Computed values

Na2CaPuF8 (I-4m2); r2SCAN+U; J_s 0.29 T
Au4InSn2Bi (I4/mmm); DFT (r2SCAN); Au 5d PDOS at E_F (states/eV/Au atom) 0.079; In 5s PDOS at E_F (states/eV/In atom) 0.14; In 5p PDOS at E_F (states/eV/In atom) 0.37; Sn 5s PDOS at E_F (states/eV/Sn atom) 0.046; Sn 5p PDOS at E_F (states/eV/Sn atom) 0.60; Bi 6s PDOS at E_F (states/eV/Bi atom) 0.027